At the DFT-r2SCAN level, the hydrogen–oxygen complex (H(i)–O(P)) in ZB InP (remark: O_P–H_i(0) has rearranged away from the named sites) shows a metastable (+/0) level relative to the valence band maximum of 0.51 eV.
According to r²SCAN+rVV10 with HSE06 band edges, Te on Ga's site in AgGaTe2 in I-42d has a (+/0) level relative to the valence band maximum of 0.43 eV, a (+/0) level's depth below the conduction band minimum of 0.81 eV, a (0/-) level relative to the valence band maximum of 0.66 eV and a (0/-) level's depth below the conduction band minimum of 0.59 eV.